Simulation summary

Within r2SCAN+SOC, V3Ru2Rh (No. 123) is found to have a spin magnetisation of 0.50 T.

Within r2SCAN+SOC, Ni2FeTe2 (No. 11) is found to have a spin magnetisation of 0.38 T.